DFT results

| Crystal | Space group | Functional | Remark | Result |
|---|---|---|---|---|
| AuIn | P3m1 | PET-MAD-S 1.6 (machine-learned potential) | - | unit-cell volume (Z = 2) 92.59 Å³ |
| Ir₃Pt | I4/mmm | r2SCAN | - | volume of the conventional unit cell (8 atoms) 115.6 Å³ |
| CoRuAs | F-43m | r2SCAN | - | unit cell volume (12 atoms) 170.4 Å³; volume per atom 14.20 Å³ |
| 2H-CuAlO₂ | P6₃/mmc | HSE06 | - | cell volume V (8 atoms) 79.68 Å³ |
| SrAl₄ | I4/mmm | PET-MAD-S 1.6 (machine-learned potential) | - | conventional cell volume (Z = 2) 221.8 Å³ |
| LaMnSiF | P4/nmm | r2SCAN | - | cell volume V (Z = 2) 146.1 Å³ |
| TaMoCoPt | P-1 | PET-OMat-S (machine-learned potential) | - | unit cell volume 59.14 Å³; number of atoms in the cell 4 |
| KRh2P2 | I4/mmm | rVV10 | - | unit cell volume 202.7 Å³; number of formula units Z 2 |
| RuRhGa₂ | P4/mmm | PBEsol | - | unit cell volume (Z = 1) 53.32 Å³ |
| LaYAl₂O₆ | I-42m | PBE | - | conventional cell volume (20 atoms) 216.4 Å³ |
| Zr₃VCN₃ | P4/mmm | MS-PBEl | not the ground state | cell volume V (Z = 1) 93.97 Å³ |
| Na₂SnCl₄ | Cmmm | HSE06 | - | unit cell volume (14 atoms) 388.7 Å³; volume per atom 27.76 Å³ |
| Rb₂KHg₃Bi₂ | R-3m | MACE-MPA-0 (machine-learned potential) | - | volume of the unit cell (hexagonal axes) 957.7 Å³; number of formula units Z 3 |
| CdNSe2S | P-1 | rVV10 | - | unit cell volume (10 atoms) 210.0 Å³ |
| Ba2Cu3S5 | Cmmm | MACE-MPA-0 (machine-learned potential) | - | cell volume (20 atoms) 487.5 Å³; volume per atom 24.37 Å³ |
| Ti3Nb3Pb2 | R32 | PET-OMat-S (machine-learned potential) | - | conventional cell volume (hexagonal axes, 24 atoms) 458.7 Å³; volume per atom 19.11 Å³ |
| FrNaSe | P4/nmm | PBEsol | - | volume of the conventional unit cell 201.5 Å³; number of atoms in the cell 6; volume per atom 33.59 Å³ |
| CaY3Cu4 | R-3m | r2SCAN | - | unit cell volume (hexagonal axes) 502.1 Å³; number of formula units Z 3; volume per atom 20.92 Å³ |
| antifluorite Li₂O | - | vdW-DF-cx | - | cell volume 99.00 Å³; number of atoms in the cell 12; volume per atom 8.250 Å³ |
| FeAsSe | P21/c | PET-MAD-S 1.6 (machine-learned potential) | - | conventional cell volume (12 atoms) 188.9 Å³ |
| NiGe(BO₃)₂ | R-3 | r2SCAN+U | - | conventional cell volume (hexagonal axes, 30 atoms) 257.4 Å³ |
| rutile GeO2 | P42/mnm | r2SCAN | - | unit cell volume 55.82 Å³; number of formula units Z 2 |
| SrGe₂Se₃ | Immm | OFR2 | - | unit cell volume (Z = 2) 296.2 Å³ |
| CaC2-type SrC₂ | - | MACE-MPA-0 (a learned potential that was trained on PBE), at its own relaxed structure and not DFT's | - | volume of the unit cell 113.5 Å³; number of atoms in the cell 6; volume per atom 18.92 Å³ |
| SrMgF₄ | P4/mmm | LDA | - | unit-cell volume 75.04 Å³; number of atoms in the cell 6 |
| Li₂MnSiO₄(O₂) | P2₁/m | r2SCAN | - | cell volume (Z = 2) 186.2 Å³ |
| SnGe | P-6m2 | PET-OMat-S (machine-learned potential) | - | unit cell volume 240.3 Å³; number of formula units Z 4 |
| Cs₃TaSnAs₄ | C222 | r2SCAN | - | cell volume V (18 atoms) 733.0 Å³ |
| NbNiCu2 | F-43m | PBE | - | conventional cell volume 211.1 Å³; number of atoms in the cell 16 |
| Y₆Al₂N | Fm-3m | r2SCAN | - | unit cell volume (36 atoms) 887.0 Å³ |
| C₁₆H₁₀F₈I₂O₃S | P-1 | r2SCAN+rVV10 | - | unit cell volume (Z = 2) 944.8 Å³ |
| AgCuGa₂SeSTe₂ | P1 | PBEsol | - | unit cell volume 196.1 Å³; number of atoms in the cell 8 |